DFT results

Compound, Method, Result
"SnS, doped with 10^18.7 cm⁻³ Li, grown at 300 °C with anion share 0.9", VASP (PBEsol), log₁₀ of the valence-band hole concentration in cm⁻³ 18.89; thermal ionisation energy of the acceptor 0.00139 eV; base-10 logarithm of the equilibrium solubility in cm⁻³ 19.68; dopant supersaturation -0.211 eV
"AlAs with Be impurities at 10^17.2 cm⁻³, grown at 900 °C under conditions corresponding to 0.1 on a scale from anion-poor (0) to anion-rich (1)", VASP (PBEsol), log₁₀ of the valence-band hole concentration in cm⁻³ 17.15; base-10 logarithm of the equilibrium solubility in cm⁻³ 19.15; dopant supersaturation -0.587 eV
"InAs–GaAs alloy (47% GaAs) doped with Mg to 10^19.9 cm⁻³, grown at 900 °C, anion share 0.65 and a hydrogen partial pressure of 10^−1 bar, with a post-growth anneal at 400 °C", VASP (PBEsol with hybrid band edges), log₁₀ of the valence-band hole concentration in cm⁻³ 19.21; thermal ionisation energy of the acceptor 0.0173 eV; dopant supersaturation 0.0774 eV
"MoS2, doped with 10^20.32 cm⁻³ Nb, grown at 1100 °C with anion share 0.85", VASP (PBEsol), log₁₀ of the valence-band hole concentration in cm⁻³ 20.32; dopant supersaturation -0.482 eV
Al-doped 3C-SiC (10^17 cm⁻³) grown at 1600 °C with an anion share of 1, HSE06 defect energies in mass action, log₁₀ of the valence-band hole concentration in cm⁻³ 16.96; log₁₀ of the concentration of compensating charges in cm⁻³ 12.74; base-10 logarithm of the equilibrium solubility in cm⁻³ 19.51; dopant supersaturation -1.25 eV
"WS2 with Ta impurities at 10^19.6 cm⁻³, grown at 600 °C under conditions corresponding to 0 on a scale from anion-poor (0) to anion-rich (1)", our DFT code (r2SCAN), log₁₀ of the valence-band hole concentration in cm⁻³ 19.17; thermal ionisation energy of the acceptor 0.110 eV; dopant supersaturation -0.405 eV
GaAs doped with magnesium (10^19 cm⁻³) and tellurium (10^18.2 cm⁻³) at a growth temperature of 600 °C and an anion share of 0.55, VASP (PBEsol), log₁₀ of the valence-band hole concentration in cm⁻³ 18.93; base-10 logarithm of the equilibrium solubility in cm⁻³ 18.37; dopant supersaturation 0.0466 eV
"magnesium-doped CuGaO2 with a dopant concentration of 10^19.65 cm⁻³, grown at 600 °C with anion and copper shares of 0.6 and 1 respectively", our DFT code (r2SCAN), log₁₀ of the valence-band hole concentration in cm⁻³ 18.90; thermal ionisation energy of the acceptor 0.452 eV; dopant supersaturation -0.658 eV